Calculations on BAsO3 (P213) with r2SCAN yield a total spin moment of 0.00 μB/formula unit.